DFT results

formula	space group	method	N(E) within ~0.2 eV of E_F [states/eV per atom]
IrPt4 intermetallic	No. 87	hybrid DFT (HSE06)	0.998